Formula & Space group & Case & Theory & Remark & Result \\
\hline
C11H18INO & P-1 & - & r²SCAN+rVV10 & - & number of electrons in occupied 2p states per N atom 2.9; DOS-weighted average of E − E_VBM over occupied N 2p states -7.38 eV; number of electrons in occupied 5p states per I atom 5.7; DOS-weighted average of E − E_VBM over occupied I 5p states -0.53 eV \\
La2MgSnO6 & P21/c & electrons & r²SCAN+SOC & - & max. power factor/τ (T = 300 K) 3.2 ×10¹⁰ W/(m K² s); max. power factor/τ (T = 600 K) 7.9 ×10¹⁰ W/(m K² s); max. power factor/τ (T = 900 K) 11 ×10¹⁰ W/(m K² s) \\
Cd4Li8Sr & I4/mmm & - & r²SCAN & - & formation enthalpy -0.19 eV/atom \\
orthorhombic SiSe2(100)/rhombohedral YOF(0001) junction & - & - & r²SCAN+rVV10 & - & interfacial work of separation 0.135 J m-2; shortest interatomic distance across the interface 3.11 angstrom; dipole potential step across the interface -0.140 eV \\
La3Zn8 & Immm & - & r²SCAN & - & shortest Zn–Zn bond length 2.52 angstrom; La–Zn nearest-neighbor distance 3.25 angstrom \\
2H-tungsten(IV) selenide & - & As interstitial (As_{i}) & r²SCAN+rVV10 with HSE06 band edges & further charges may be stable & (2+/0) charge transition level above the VBM 0.24 eV; (2+/0) charge transition level below the CBM 1.26 eV; (0/1-) charge transition level above the VBM 0.33 eV; (0/1-) charge transition level below the CBM 1.17 eV \\
CaNiO3 & P63mc & hole carriers & r²SCAN+U+SOC & - & S (300 K, doping 1e+18 cm⁻³) 567 uV/K; S (300 K, doping 1e+19 cm⁻³) 370 uV/K; S (300 K, doping 1e+20 cm⁻³) 183 uV/K; S (300 K, doping 1e+21 cm⁻³) 45 uV/K \\
MgZnMn2O6 & R3 & - & r²SCAN+U & - & modulus of rigidity 85.5 GPa; Young's modulus E 222 GPa; Poisson's ratio (μ) 0.30; D_calc 5.05 g cm⁻³; inverse volume compressibility 183 GPa; universal anisotropy index A^U 0.43 \\
VSb(PO4)2 & P21/m & - & r²SCAN+U shifted to the HSE06 gap & - & threshold energy for direct absorption of 1 per micrometer 3.41 eV; computed absorption threshold measured from the band-gap energy 0.23 eV; threshold energy for direct absorption of 10 per micrometer 5.35 eV; α_dir(589 nm) 0.00 per μm; η_max of an ideal 0.5 μm thick solar cell (direct transitions only) 1.0 % \\
Co5Ir2 & C2/m & - & r²SCAN+SOC & - & total spin magnetisation (μ₀M_spin) 1.59 T \\
triclinic cupric tungstate & P-1 & - & r²SCAN & - & mean onsite force constant of the copper atoms 186 N/m; mean onsite force constant of the tungsten atoms 725 N/m; mean onsite force constant of the oxygen atoms 261 N/m \\
Mg13Rh & C2/m & - & r²SCAN & - & electric field gradient (EFG) V_zz at rhodium nuclei 1.22 ×10²¹ V/m²; asymmetry parameter of the electric field gradient at Rh 0.58 \\
F8SbY & P21 & without spin polarization & r²SCAN+rVV10 & - & computed band-gap energy 5.87 eV \\
Ba2BiOSbSr2 & I4mm & T/K = 300 & r²SCAN+rVV10 & - & median speed of the phonons responsible for heat conduction along the easiest heat-flow direction 1.5 km/s; median relaxation time of heat-carrying phonons along the highest-κ direction 8.7 ps \\
Al2Mn & P6/mmm & - & HSE06 & not the ground state & net spin moment 1.25 μB/atom \\
EuCl3 & P21/m & - & PBEsol+U & - & optical dielectric constant 4.12; lattice contribution to the permittivity ε_latt 5.00; n 2.03; birefringence δ 0.100; normal-incidence reflectance below the band gap 0.116; electronic polarisability 11.6 Å³ per formula unit \\